Calculated properties

YBiO₃ (yttrium bismuth oxide) [P4/nmm, No. 129], bands: hse06, direction: fastest, kelvin: 300, field: 300, length: 50, alpha: 0.56 by ensemble Monte Carlo (on r²SCAN's valleys corrected by HSE06, with an input set by hand) (remark: with an input chosen by hand, with imaginary phonons left out, still rising where the simulation ends) -> maximum drift velocity of electrons 2.13 10⁷ cm/s